Calculated properties

LDA predicts that alpha-Ta$_{2}$C ((11$\bar{2}$0) biaxial strain, ε = +1.6%) (remark: doubtful) has an average Fermi velocity of 3.739 10⁵ m/s.